DFT results

compound  space group  method  result
monoclinic RbCrSnTe3  No. 11  r²SCAN+rVV10  volume 33.5 Å³ per atom
trigonal BaPtNpO6  No. 149  DFT (r2SCAN)  electron mass (in the ab plane) 5.8 m_e